First-principles data

r2SCAN meta-GGA predicts that TlCu2SnF8 (space group P-1) has an E_above_hull of 79 meV/atom, a cohesive energy per atom of 3.78 eV per atom, a D_calc of 5.47 g cm⁻³ and a ΔEf with SOC of -2.078 eV per atom.
r2SCAN+rVV10 predicts that Cs₃ErY₂S₆ (space group C2/m, monoclinic) (remark: 4f levels left out) has an E_above_hull of 3 meV/atom and a D_calc of 4.56 g cm⁻³.